{"compound": "SrCu2GeSi", "space_group": "I4mm", "method": "r²SCAN", "energy above the ground-state hull [meV per atom]": 29, "cohesive energy of the solid [eV per atom]": 4.02, "density of states at the Fermi energy [per eV per atom]": 0.31, "unrenormalized Sommerfeld coefficient γ_0 [mJ/(mol K²)]": 3.60, "density [g/cm³]": 5.88}
{"compound": "Sr2Pd4AgGe3", "space_group": "P-4m2", "method": "r²SCAN", "energy above the ground-state hull [meV per atom]": 24, "cohesive energy of the solid [eV per atom]": 4.09, "density of states at the Fermi energy [per eV per atom]": 0.45, "unrenormalized Sommerfeld coefficient γ_0 [mJ/(mol K²)]": 10.6, "density [g/cm³]": 7.64}
{"compound": "Zr2IrSi2", "space_group": "P4/mbm", "method": "r²SCAN", "energy above the ground-state hull [meV per atom]": 13, "cohesive energy of the solid [eV per atom]": 6.67, "density of states at the Fermi energy [per eV per atom]": 0.45, "unrenormalized Sommerfeld coefficient γ_0 [mJ/(mol K²)]": 5.30, "density [g/cm³]": 8.61, "energy of formation including the spin-orbit interaction [eV per atom]": -1.094}
{"compound": "ordered Ba1.5Sr0.5Ga", "space_group": "Pmc21", "method": "r²SCAN", "energy above the ground-state hull [meV per atom]": 41, "cohesive energy of the solid [eV per atom]": 2.57, "density of states at the Fermi energy [per eV per atom]": 0.97, "unrenormalized Sommerfeld coefficient γ_0 [mJ/(mol K²)]": 6.87, "density [g/cm³]": 4.47}
{"compound": "SrAg2Zn9", "space_group": "R-3m", "method": "r²SCAN", "energy above the ground-state hull [meV per atom]": 76, "cohesive energy of the solid [eV per atom]": 1.86, "density of states at the Fermi energy [per eV per atom]": 0.21, "unrenormalized Sommerfeld coefficient γ_0 [mJ/(mol K²)]": 6.0, "density [g/cm³]": 7.54}
{"compound": "CaAu4Zn2", "space_group": "I4/mmm", "method": "r²SCAN", "energy above the ground-state hull [meV per atom]": 0.0, "cohesive energy of the solid [eV per atom]": 3.17, "density of states at the Fermi energy [per eV per atom]": 0.29, "unrenormalized Sommerfeld coefficient γ_0 [mJ/(mol K²)]": 4.83, "density [g/cm³]": 12.46, "energy of formation including the spin-orbit interaction [eV per atom]": -0.503}
{"compound": "PdRhO4", "space_group": "P21/c", "method": "r²SCAN", "energy above the ground-state hull [meV per atom]": 11, "cohesive energy of the solid [eV per atom]": 4.18, "density of states at the Fermi energy [per eV per atom]": 0.13, "unrenormalized Sommerfeld coefficient γ_0 [mJ/(mol K²)]": 1.92, "density [g/cm³]": 7.27}
{"compound": "BaRhIrGe2", "space_group": "I-4m2", "method": "r²SCAN", "energy above the ground-state hull [meV per atom]": 0.0, "cohesive energy of the solid [eV per atom]": 5.24, "density of states at the Fermi energy [per eV per atom]": 0.21, "unrenormalized Sommerfeld coefficient γ_0 [mJ/(mol K²)]": 2.50, "density [g/cm³]": 8.97, "energy of formation including the spin-orbit interaction [eV per atom]": -0.756}
{"compound": "Mo2IrPt", "space_group": "Pmm2", "method": "r²SCAN", "energy above the ground-state hull [meV per atom]": 0.0, "cohesive energy of the solid [eV per atom]": 6.37, "density of states at the Fermi energy [per eV per atom]": 0.51, "unrenormalized Sommerfeld coefficient γ_0 [mJ/(mol K²)]": 4.76, "density [g/cm³]": 16.14, "energy of formation including the spin-orbit interaction [eV per atom]": -0.351}
{"compound": "Ru3Se8", "space_group": "R-3", "method": "r²SCAN", "energy above the ground-state hull [meV per atom]": 67, "cohesive energy of the solid [eV per atom]": 3.92, "density of states at the Fermi energy [per eV per atom]": 0.50, "unrenormalized Sommerfeld coefficient γ_0 [mJ/(mol K²)]": 13.0, "density [g/cm³]": 7.13}
{"compound": "Sc4GeCSb", "space_group": "Cmcm", "method": "r²SCAN", "energy above the ground-state hull [meV per atom]": 9, "cohesive energy of the solid [eV per atom]": 5.24, "density of states at the Fermi energy [per eV per atom]": 0.68, "unrenormalized Sommerfeld coefficient γ_0 [mJ/(mol K²)]": 11.27, "density [g/cm³]": 4.59, "energy of formation including the spin-orbit interaction [eV per atom]": -0.932}
{"compound": "Zr2Fe12As7", "space_group": "Pm", "method": "r²SCAN", "energy above the ground-state hull [meV per atom]": 76, "cohesive energy of the solid [eV per atom]": 4.40, "density of states at the Fermi energy [per eV per atom]": 0.44, "unrenormalized Sommerfeld coefficient γ_0 [mJ/(mol K²)]": 21.6, "density [g/cm³]": 7.65}
{"compound": "Ba5Ga", "space_group": "P4/mmm", "method": "r²SCAN", "energy above the ground-state hull [meV per atom]": 7, "cohesive energy of the solid [eV per atom]": 2.33, "density of states at the Fermi energy [per eV per atom]": 0.45, "unrenormalized Sommerfeld coefficient γ_0 [mJ/(mol K²)]": 6.30, "density [g/cm³]": 3.79}
{"compound": "Ag4Sn2Se5", "space_group": "R-3m", "method": "r²SCAN+rVV10", "energy above the ground-state hull [meV per atom]": 137, "cohesive energy of the solid [eV per atom]": 3.17, "density of states at the Fermi energy [per eV per atom]": 0.49, "unrenormalized Sommerfeld coefficient γ_0 [mJ/(mol K²)]": 12.8, "density [g/cm³]": 6.47, "energy of formation including the spin-orbit interaction [eV per atom]": -0.151}
{"compound": "AgTa2O6", "space_group": "P4/mmm", "method": "r²SCAN", "energy above the ground-state hull [meV per atom]": 124, "cohesive energy of the solid [eV per atom]": 6.31, "density of states at the Fermi energy [per eV per atom]": 0.51, "unrenormalized Sommerfeld coefficient γ_0 [mJ/(mol K²)]": 10.80, "density [g/cm³]": 7.72, "energy of formation including the spin-orbit interaction [eV per atom]": -2.328}
{"compound": "RbPbCu2F8", "space_group": "I-4", "method": "r²SCAN", "energy above the ground-state hull [meV per atom]": 94, "cohesive energy of the solid [eV per atom]": 3.67, "density of states at the Fermi energy [per eV per atom]": 0.14, "unrenormalized Sommerfeld coefficient γ_0 [mJ/(mol K²)]": 3.8, "density [g/cm³]": 5.51, "energy of formation including the spin-orbit interaction [eV per atom]": -2.105}
{"compound": "SrZn5", "space_group": "Cmcm", "method": "r²SCAN", "energy above the ground-state hull [meV per atom]": 0.0, "cohesive energy of the solid [eV per atom]": 1.79, "density of states at the Fermi energy [per eV per atom]": 0.36, "unrenormalized Sommerfeld coefficient γ_0 [mJ/(mol K²)]": 5.10, "density [g/cm³]": 6.14}
{"compound": "Sr5Sn3", "space_group": "I4/mcm", "method": "r²SCAN", "energy above the ground-state hull [meV per atom]": 4, "cohesive energy of the solid [eV per atom]": 3.10, "density of states at the Fermi energy [per eV per atom]": 0.17, "unrenormalized Sommerfeld coefficient γ_0 [mJ/(mol K²)]": 3.28, "density [g/cm³]": 4.33, "energy of formation including the spin-orbit interaction [eV per atom]": -0.761}
{"compound": "Fe2RhPd5", "space_group": "Pbam", "method": "r²SCAN", "energy above the ground-state hull [meV per atom]": 31, "cohesive energy of the solid [eV per atom]": 4.54, "density of states at the Fermi energy [per eV per atom]": 0.57, "unrenormalized Sommerfeld coefficient γ_0 [mJ/(mol K²)]": 10.72, "density [g/cm³]": 10.87}
{"compound": "La2PtCu5", "space_group": "Cmcm", "method": "r²SCAN", "energy above the ground-state hull [meV per atom]": 59, "cohesive energy of the solid [eV per atom]": 4.49, "density of states at the Fermi energy [per eV per atom]": 0.50, "unrenormalized Sommerfeld coefficient γ_0 [mJ/(mol K²)]": 9.36, "density [g/cm³]": 8.93, "energy of formation including the spin-orbit interaction [eV per atom]": -0.355}
{"compound": "MnAu8Ga2", "space_group": "P-1", "method": "r²SCAN", "energy above the ground-state hull [meV per atom]": 32, "cohesive energy of the solid [eV per atom]": 3.44, "density of states at the Fermi energy [per eV per atom]": 0.26, "unrenormalized Sommerfeld coefficient γ_0 [mJ/(mol K²)]": 6.8, "density [g/cm³]": 15.22, "energy of formation including the spin-orbit interaction [eV per atom]": -0.149}
{"compound": "MoAl3", "space_group": "Immm", "method": "r²SCAN", "energy above the ground-state hull [meV per atom]": 44, "cohesive energy of the solid [eV per atom]": 4.41, "density of states at the Fermi energy [per eV per atom]": 0.33, "unrenormalized Sommerfeld coefficient γ_0 [mJ/(mol K²)]": 3.08, "density [g/cm³]": 4.91}
{"compound": "Sr4Tl2N", "space_group": "I41/amd", "method": "r²SCAN", "energy above the ground-state hull [meV per atom]": 0.0, "cohesive energy of the solid [eV per atom]": 2.91, "density of states at the Fermi energy [per eV per atom]": 0.45, "unrenormalized Sommerfeld coefficient γ_0 [mJ/(mol K²)]": 7.42, "density [g/cm³]": 6.12, "energy of formation including the spin-orbit interaction [eV per atom]": -0.633}
{"compound": "Fe2IrGe", "space_group": "F-43m", "method": "r²SCAN", "energy above the ground-state hull [meV per atom]": 63, "cohesive energy of the solid [eV per atom]": 5.23, "density of states at the Fermi energy [per eV per atom]": 0.54, "unrenormalized Sommerfeld coefficient γ_0 [mJ/(mol K²)]": 5.12, "density [g/cm³]": 12.09, "energy of formation including the spin-orbit interaction [eV per atom]": -0.135}
{"compound": "Ca3Mg3Zn8", "space_group": "Immm", "method": "r²SCAN", "energy above the ground-state hull [meV per atom]": 14, "cohesive energy of the solid [eV per atom]": 1.89, "density of states at the Fermi energy [per eV per atom]": 0.41, "unrenormalized Sommerfeld coefficient γ_0 [mJ/(mol K²)]": 13.4, "density [g/cm³]": 4.23}
{"compound": "AcIrSbO", "space_group": "P4/nmm", "method": "r²SCAN", "energy above the ground-state hull [meV per atom]": 12, "cohesive energy of the solid [eV per atom]": 5.90, "density of states at the Fermi energy [per eV per atom]": 0.32, "unrenormalized Sommerfeld coefficient γ_0 [mJ/(mol K²)]": 3.04, "density [g/cm³]": 10.79, "energy of formation including the spin-orbit interaction [eV per atom]": -1.881}
{"compound": "Y2IrAu3Ga4", "space_group": "P-4m2", "method": "r²SCAN", "energy above the ground-state hull [meV per atom]": 67, "cohesive energy of the solid [eV per atom]": 4.38, "density of states at the Fermi energy [per eV per atom]": 0.43, "unrenormalized Sommerfeld coefficient γ_0 [mJ/(mol K²)]": 10.1, "density [g/cm³]": 10.89, "energy of formation including the spin-orbit interaction [eV per atom]": -0.708}
{"compound": "RuPt7", "space_group": "Fm-3m", "method": "r²SCAN", "energy above the ground-state hull [meV per atom]": 35, "cohesive energy of the solid [eV per atom]": 5.73, "density of states at the Fermi energy [per eV per atom]": 1.49, "unrenormalized Sommerfeld coefficient γ_0 [mJ/(mol K²)]": 28.00, "density [g/cm³]": 20.06, "energy of formation including the spin-orbit interaction [eV per atom]": 0.029}
{"compound": "TaNb2Te4Se2", "space_group": "P3m1", "method": "r²SCAN+rVV10", "energy above the ground-state hull [meV per atom]": 40, "cohesive energy of the solid [eV per atom]": 4.78, "density of states at the Fermi energy [per eV per atom]": 0.36, "unrenormalized Sommerfeld coefficient γ_0 [mJ/(mol K²)]": 7.56, "density [g/cm³]": 7.18, "energy of formation including the spin-orbit interaction [eV per atom]": -0.633}
{"compound": "HfPdCu4", "space_group": "F-43m", "method": "r²SCAN", "energy above the ground-state hull [meV per atom]": 0.0, "cohesive energy of the solid [eV per atom]": 4.67, "density of states at the Fermi energy [per eV per atom]": 0.37, "unrenormalized Sommerfeld coefficient γ_0 [mJ/(mol K²)]": 5.22, "density [g/cm³]": 11.22, "energy of formation including the spin-orbit interaction [eV per atom]": -0.333}
{"compound": "KTlAu2Te2", "space_group": "P-3m1", "method": "r²SCAN+rVV10", "energy above the ground-state hull [meV per atom]": 10, "cohesive energy of the solid [eV per atom]": 3.11, "density of states at the Fermi energy [per eV per atom]": 0.02, "unrenormalized Sommerfeld coefficient γ_0 [mJ/(mol K²)]": 0.36, "density [g/cm³]": 8.30, "energy of formation including the spin-orbit interaction [eV per atom]": -0.425}
{"compound": "Ti3P-type Nb3Si", "space_group": "P42/n", "method": "r²SCAN", "energy above the ground-state hull [meV per atom]": 11, "cohesive energy of the solid [eV per atom]": 6.47, "density of states at the Fermi energy [per eV per atom]": 0.60, "unrenormalized Sommerfeld coefficient γ_0 [mJ/(mol K²)]": 5.64, "density [g/cm³]": 7.49, "experimental value": "density 7.53 g/cm³ (Ti3P type); Nb3Si (A15, Pm-3n): Sommerfeld coefficient 24 mJ/(mol K²)"}